DFT results

DFT-r2SCAN predicts that Na2HPS4 (space group Cm) has an average bond length from Na to its 2 closest atoms of 2.821 Å.